Simulation summary

Task: estimate the r²SCAN result for CoIr2 (I4/mmm, No. 139).
Answer: formation energy from the elements 0.0 eV per atom